Computed values

triclinic Ba(PF6)F in No. 2, K substitutional on Ba, optimal growth conditions for forming the defect by r2SCAN with HSE06 band edges (remark: further charges may be stable) → defect formation energy of the +1 charge state for E_F at the valence band edge 1.15 eV, defect formation energy of the 0 charge state for E_F at the valence band edge 0.47 eV, defect formation energy of the -1 charge state for E_F at the valence band edge 3.27 eV
β-WB in Cmcm by r²SCAN → magnetic moment per atom 0.00 μB/atom
Nb(110)/rhombohedral oxyfluoride-type YOF(0001) stack by r2SCAN+rVV10 with HSE06 band edges → n-type barrier height 2.27 eV
tetragonal Mg4SeTe3 in No. 121, -1.6% isotropic strain within the (001) plane by DFT-LDA → E_strain 2.006 meV per atom, average in-plane normal stress (+ tensile, − compressive) -0.623 GPa
KCuHfTeSe2 in P21/m by r2SCAN+rVV10 → volume 25.7 Å3/atom
MgNb2Co3Bi3 in Cc by r²SCAN → Nb 4d orbital occupancy per atom 4.3, occupied Nb 4d band center relative to the valence band maximum -2.13 eV, Co 3d orbital occupancy per atom 8.1, occupied Co 3d band center relative to the valence band maximum -1.42 eV, Bi 6s orbital occupancy per atom 1.6, occupied Bi 6s band center relative to the valence band maximum -11.54 eV
trigonal Tl3Sc(AsO4)2 in No. 164 by r²SCAN → principal component of the electric field gradient at the scandium site 1.13 ×10²¹ V/m², η of the EFG at Sc 0.00, absolute value of the nuclear quadrupole coupling constant of scandium 6.00 MHz, frequency of the uppermost Sc NQR line 1.29 MHz, principal component of the electric field gradient at the arsenic site -5.45 ×10²¹ V/m², η of the EFG at As 0.00
cubic BeO in No. 216 by an optimally tuned hybrid → computed VBM–CBM gap 10.49 eV [lab value: BeO (P63mc): band gap = 10.6 eV]
triclinic La4Zr3O12 in No. 2 by r²SCAN → Fröhlich coupling constant α for electrons 3.80, stabilisation energy of the electron polaron 283 meV, mean polar LO phonon energy 70 meV
MgIn2SnO6 in R3 by HSE → computed smallest valence-to-conduction band gap at the same k-point 3.518 eV
tetragonal Cu2MgO4 in No. 88, C substitutional on O by r2SCAN with HSE06 band edges (remark: further charges may be stable) → ZPL for capture of a valence-band hole (initial charge state +1) 1.12 eV, relaxation energy for hole capture in charge state +1 0.18 eV, average phonon energy ⟨ħω⟩ for hole trapping at a defect of charge +1 51 meV, Huang–Rhys factor (lower bound) for hole capture in the +1 charge state 3.5, classical NMP hole-capture barrier (initial charge state +1) 1.21 eV, emission peak energy for radiative hole capture in charge state +1 0.94 eV
monoclinic Rb2Cu2NpTe4 in No. 12 by r2SCAN+rVV10 → magnitude of the Np spin magnetic moment with spin-orbit coupling 3.19 μB
BiInSeS2 in Pnma by r²SCAN → mass per unit volume 5.92 g/cm3, energy relative to the most stable decomposition products 27 meV per atom, atomization energy per atom 3.20 eV atom⁻¹
Mn5Pd2 in Immm by r²SCAN → ΔE_f -0.31 eV atom⁻¹
trigonal CaAgGaF6 in No. 163 by r²SCAN → G-modulus 14.7 GPa, tensile modulus 40.1 GPa, Poisson ratio 0.36, mass per unit volume 4.23 g/cm3, bulk modulus −V(∂P/∂V) 37.6 GPa, elastic anisotropy (universal index) 1.6
tetragonal Rb3Nb(O2)4 in No. 121 by r²SCAN → Fröhlich coupling constant α for electrons 9.92, hole Fröhlich coupling constant 15.1, mean polar LO phonon energy 25 meV
orthorhombic SrLaAgS3 in No. 62 by r2SCAN+rVV10 → electron effective mass 1.00 mₑ
trigonal MoSeS in No. 164, Nb substitutional on Mo, optimal growth conditions for forming the defect by r2SCAN+rVV10 with HSE06 band edges → defect formation energy at mid-gap -0.30 eV
orthorhombic BaCaBi2O4I2 in No. 38 by GGA-PBEsol → volume 22.8 Å3/atom
monoclinic Ti2Cr2C3 in No. 12 by HSE → volume 10.2 Å3/atom
tetragonal LuGa3 in No. 139 by r²SCAN → computed VBM–CBM gap 0.00 eV [lab value: LuGa3 (Pm-3m): band gap = 0 eV (a metal, no gap)]
monoclinic Au2ZnSb in No. 12 by r²SCAN → CIELAB lightness 90, CIE a* 0.00, CIE 1976 b* coordinate 4, chroma in the CIE L*a*b* colour space 4
tetragonal Mg3HfAu4 in No. 123, (110) slab, 6.9 Å thick film by HSE → work function 3.96 eV
monoclinic Cu16Fe8Si7AsSe32 in No. 5 by r²SCAN → bulk modulus K 70 GPa